First-principles data

PBE run on Mg2Co2N in P4/mmm (remark: not the ground state) finished: unit cell volume = 65.85 Å³, number of atoms in the cell = 5